Crystal; Symmetry; Theory; Result
RhLaBaO4; I4mm, No. 107; r2SCAN; "volume of the unit cell (Z = 2) 204.0 Å³; volume per atom 14.57 Å³"
In3Cu3Mg2; P63/mcm, No. 193; r2SCAN; unit cell volume (Z = 2) 296.0 Å³
BeSnSe2; P63mc, No. 186; r²SCAN+rVV10; "volume of the conventional unit cell 187.8 Å³; number of atoms in the cell 8; volume per atom 23.47 Å³"
Au4N3Br2Cl; C2; r2SCAN; "unit cell volume (20 atoms) 396.8 Å³; volume per atom 19.84 Å³"
KRb2CsF4; Imm2, No. 44; PBEsol; "conventional cell volume 370.2 Å³; number of formula units Z 2; volume per atom 23.14 Å³"
AlReSi; I4mm, No. 107; WC; "unit cell volume 81.03 Å³; number of atoms in the cell 6"
InNi3Ge2; P6/mmm, No. 191; r2SCAN; "volume of the conventional unit cell 88.26 Å³; number of atoms in the cell 6"
NbWS3Se; P3m1; r²SCAN+D3(BJ); conventional cell volume (12 atoms) 231.6 Å³
Ga4N2PAs; P3m1, No. 156; r2SCAN; unit cell volume (Z = 1) 129.3 Å³
LiMn2Ga2As4; C2; r2SCAN; "conventional cell volume 389.5 Å³; number of atoms in the cell 18"
Sb6TeO12; R-3, No. 148; PBEsol; "unit cell volume (hexagonal axes) 894.6 Å³; number of atoms in the cell 57"
V2Co2O7; C2/c, No. 15; r2SCAN; "cell volume V 579.3 Å³; number of formula units Z 4"
Lu3MgZrN5; Cm; r2SCAN; unit cell volume (Z = 2) 252.2 Å³
MgAl2Te4; P4/nbm; r2SCAN; "volume of the unit cell 424.4 Å³; number of formula units Z 2"
VGd4O4Se4; C2/m, No. 12; r2SCAN; unit-cell volume (26 atoms) 506.5 Å³
Cu8Ba8O19; P1, No. 1; r2SCAN; "cell volume 515.2 Å³; number of formula units Z 1"